Calculations on NbTa4HfC6 (P3m1, trigonal) with DFT-r2SCAN yield a mass per unit volume of 13.03 g/cm³, a mean nearest-neighbour distance of 2.238 Å, a unit-cell edge length a of 3.177 Å, a c-axis lattice parameter of 15.56 Å and an average Hf-site bond length (6 nearest neighbors) of 2.288 Å.